Task: estimate the PBEsol+DMFT result for cubic Laves phase TaCo2.
Answer: electronic specific heat coefficient 19.494 mJ/(mol K²)

Task: estimate the PBEsol+DMFT result for TiNb2Co in Imm2 (on the lattice of TiMo2Co).
Answer: electronic specific heat coefficient 14.640 mJ/(mol K²)

Q: What does PBEsol+DMFT give for TaNbMo2 in P4/mmm?
A: The electronic specific heat coefficient is 5.700 mJ/(mol K²).

Q: What does PBEsol+DMFT give for CrSi in P2_12_12_1?
A: The electronic specific heat coefficient is 9.310 mJ/(mol K²).

Q: What does PBEsol+DMFT give for Co2PtPd in P4/nmm?
A: The electronic specific heat coefficient is 89.16 mJ/(mol K²).

Q: What does PBEsol+DMFT give for CaVS3 in Pnma?
A: The electronic specific heat coefficient is 22.435 mJ/(mol K²).

Task: estimate the PBEsol+DMFT result for ZrMo2S8 in C2/m.
Answer: electronic specific heat coefficient 1.53 mJ/(mol K²)

Task: estimate the PBEsol+DMFT result for the CrRh2(10-10) surface in P6_3/mmc (4.6 Å film).
Answer: electronic specific heat coefficient 15.453 mJ/(mol K²)